Simulation summary

r²SCAN predicts that tetragonal Li2PaPd5 (space group I4/mmm) has a wavelength of the dip in R(λ) of 410 nm and a reflectance at the local minimum of the reflection spectrum of 49 %.